Computed values

According to r2SCAN meta-GGA, Y2Pt3AgSn4 (space group P-4m2, No. 115) has an unscreened plasma energy of the conduction electrons of 5.08 eV, a minimum unscreened ħω_p over polarizations of 5.01 eV, a lowest volume plasmon energy Ep of 13.46 eV, a solar-weighted absorptance of an optically thick sample of 44 %, a VLT (10 nm film) of 32 % and a width of the hyperbolic region of 0.00 eV.

At the G0W0 from r2SCAN (with r2SCAN's spin-orbit coupling added) level, PbTeO3 (space group P4_1, No. 76) shows a calculated Eg^dir (G0W0+SOC) of 4.28 eV and a smallest vertical gap minus band gap by single-shot GW including spin-orbit effects of 0.24 eV.

At the r2SCAN+rVV10 level, Ag3BiSe3 (space group R3c, No. 161) shows an E_f of -0.20 eV/atom.

At the r2SCAN+rVV10 with HSE06 band edges level, Na_K in KNaTe (space group Pnma, No. 62) shows a ZPL (e⁻ capture at q = +1) of 2.72 eV, a relaxation energy for electron capture in charge state +1 of 0.40 eV, a mean phonon energy ħω for electron capture at q = +1 of 17 meV, a lower-bound estimate of the Huang–Rhys parameter S for electron trapping in charge state +1 of 23.6, a classical barrier for nonradiative electron capture in the +1 charge state of 3.38 eV and a peak photon energy emitted if electron capture by the +1 charge state is radiative of 2.32 eV.

At the r2SCAN meta-GGA level, HfTi2Ni9 (space group P4/mmm, No. 123) shows a N(EF) of 0.16 per eV per atom.

According to DFT (PBEsol), elpasolite Rb2NaCuF6 has an E_f of -2.29 eV/atom.

At the r2SCAN+rVV10 level, the (101) surface of Pr4N2Te3 (space group Pnma) (ending in 2 Te over Te) (remark: 4f levels left out) shows a half the trace of the surface stress tensor (tensile positive) of 0.9 N/m.

According to PET-OMat-S (machine-learned potential), HfNbAg (space group P4/nmm) has a bulk modulus B of 124 GPa.

According to r2SCAN+rVV10 with HSE06 band edges, the ScPt3(110) [Pm-3m]/Pb3O4(100) [Pbam] interface (remark: this method failed a lab check: a barrier's change between two metals on one substrate) has a barrier height ΦBn of 0.20 eV and a barrier height ΦBp of 1.54 eV.

According to r2SCAN meta-GGA, CaLa2SnO6 (space group R3) has a shear elastic modulus of 53.4 GPa, a modulus of elasticity of 137 GPa, a Poisson ratio (ν) of 0.28, a ρ of 6.09 g/cm³, a bulk modulus (K) of 89.1 GPa and a universal elastic anisotropy index of 1.0.

According to HSE06 hybrid DFT, La_Y in glassy Y–O (40 at.% Y and 60 at.% O) (remark: this method missed its lab check; a learned potential made the glass; only 2 of 6 sites gave a value) has a site-to-site standard deviation of the vertical transition level (+1 → 0) relative to the valence band maximum of 0.26 eV.

According to r2SCAN meta-GGA, Co4Ga3Ge (space group P4/mmm) has a Co 3d PDOS at EF (states/eV/Co atom) of 0.47, a Ga 4s PDOS at EF (states/eV/Ga atom) of 0.025, a Ga 4p PDOS at EF (states/eV/Ga atom) of 0.12, a Ge 4s PDOS at EF (states/eV/Ge atom) of 0.085 and a Ge 4p PDOS at EF (states/eV/Ge atom) of 0.14.

According to r2SCAN meta-GGA, LaP3O9 (space group C2221) has a bulk modulus B of 69 GPa.

At the r2SCAN+rVV10 level, the (110) surface of Pb3P2S8 (space group P213) (ending in half a plane of Pb2S4 over S) shows a surface energy per unit area of 0.39 J/m2.

According to r2SCAN+rVV10, RbIrHCl6 (space group Pm, No. 6) has a distance to the convex hull of 47 meV atom⁻¹, an atomization energy per atom of 3.10 eV/atom, a ρ of 3.56 g/cm³, a formation energy per atom including spin-orbit coupling of -1.046 eV/atom and a cohesive energy with SOC of 3.01 eV/atom.

At the r2SCAN meta-GGA level, CaPdPtGa2 (space group P4/nmm) shows a shear elastic modulus of 17.1 GPa, a modulus of elasticity of 48.5 GPa, a Poisson ratio (ν) of 0.42, a ρ of 8.54 g/cm³, a bulk modulus (K) of 92.0 GPa and a universal elastic anisotropy index of 3.0.